DFT results

## Bi2Sr6Zn (space group #189)
r2SCAN+rVV10 results
formation enthalpy: -0.65 eV per atom

## As2CsK2RbZn (space group #160)
DFT-r2SCAN results
formation enthalpy: -0.58 eV per atom

## Rb3Fe(PO4)2 (space group C2/m)
r2SCAN+U results
formation enthalpy: -2.38 eV per atom

## Sn2Ta (space group #70)
DFT-r2SCAN results
formation enthalpy: 0.01 eV per atom

## Au3Hf (space group #59)
optB88-vdW results
formation enthalpy: -0.50 eV per atom

## GeNi8Si7 (space group #2)
DFT-r2SCAN results
formation enthalpy: -0.44 eV per atom

## O5OsRb3 (space group #63)
DFT-r2SCAN results
formation enthalpy: -1.57 eV per atom

## O15Pb5Ta4 (space group #164)
r2SCANh results
formation enthalpy: -2.38 eV per atom